Computed values

| compound | symmetry | theory | density [g/cm³] | states at Fermi level [per eV per atom] |
|---|---|---|---|---|
| CaPdGe3 | Pm-3n | PBEsol | 6.46 | 0.28 |